Simulation summary

formula & symmetry & case & theory & remark & energy of defect formation with the Fermi level at the gap centre [eV] \\
\hline
scheelite-type scandium orthovanadate & I4$_1$/a, tetragonal & point defect F$_\text{O}$, in the growth that favours it most & r2SCAN with HSE06 band edges & further charges may be stable & -0.01 \\